## SmScGe (space group I4/mmm)
DFT-r2SCAN results
number of interstitial electrons per formula unit: 0.09

## Ba3S2 (space group R-3m)
r²SCAN+rVV10 results
number of interstitial electrons per formula unit: 0.29